Calculated properties

[EAM (force field)] TiNiCuAl in No. 216: conventional cell volume (Z = 4) = 226.6 Å³, volume per atom = 14.16 Å³
[r2SCAN meta-GGA] PbCu₂GeO₄ in No. 23: conventional cell volume (Z = 2) = 208.9 Å³, volume per atom = 13.06 Å³
[PET-OMat-S (machine-learned potential)] MnFe₂Co in No. 10: conventional cell volume (Z = 1) = 45.29 Å³
[OFR2] cubic Hf₃N₄: conventional cell volume = 296.8 Å³, number of atoms in the cell = 28
[r2SCAN meta-GGA] Ba₂Sn in No. 62: conventional cell volume = 533.4 Å³, number of atoms in the cell = 12
[DFT (PBE)] ScTaO₄ in No. 36: conventional cell volume = 313.4 Å³, number of atoms in the cell = 24
[r2SCAN meta-GGA] ZnSc₂S₄ in No. 62: conventional cell volume (28 atoms) = 579.9 Å³
[rev-vdW-DF2] FeC₄O₄ in No. 72: conventional cell volume (Z = 4) = 505.6 Å³, volume per atom = 14.04 Å³
[PET-OMAD-S (machine-learned potential)] Pt7Au2 in P-31m: conventional cell volume = 138.7 Å³, number of atoms in the cell = 9, volume per atom = 15.41 Å³
[r2SCAN meta-GGA] K₂MgS₂ in No. 72: conventional cell volume (20 atoms) = 551.8 Å³
[r2SCAN meta-GGA] LaAu₄Sb in No. 216: conventional cell volume (Z = 4) = 522.0 Å³
[DFT (PBEsol)] Sr₂NbTiO₆ in No. 123: conventional cell volume (Z = 1) = 124.3 Å³
[SOGGA] LaY₃Ag₂ in No. 123: conventional cell volume = 156.1 Å³, number of atoms in the cell = 6
[MACE-MPA-0 (machine-learned potential)] In₄Al₂N₃As₃ in No. 156: conventional cell volume = 239.5 Å³, number of formula units Z = 1, volume per atom = 19.96 Å³
[r2SCAN+rVV10] BiRuO₅ in No. 1: conventional cell volume = 220.5 Å³, number of atoms in the cell = 14
[rVV10] Sn₅Si₃ in No. 38: conventional cell volume = 481.5 Å³, number of formula units Z = 2